Calculated properties

Ga7Sb5As2 [R3m]
functional: PBE0+SOC
cell volume V (hexagonal axes, 42 atoms): 1138 Å³

La2Os2I [P63/mmc]
functional: r2SCAN+rVV10
unit cell volume (Z = 2): 286.3 Å³

Cs2NbCl4I2 [I4/mmm]
functional: PET-MAD-S 1.6 (machine-learned potential)
volume of the conventional unit cell (Z = 2): 636.1 Å³
volume per atom: 35.34 Å³

Sc8FeRu3Cd4 [Pm-3m]
functional: r²SCAN
volume of the unit cell: 299.2 Å³
number of formula units Z: 1